DFT results

CaMg2Pt3 in #123
functional: PET-OMat-S (machine-learned potential)
unit cell volume: 104.4 Å³
number of atoms in the cell: 6

β-FeB in Pnma
functional: revPBE+D3
conventional cell volume: 61.52 Å³
number of formula units Z: 4
volume per atom: 7.690 Å³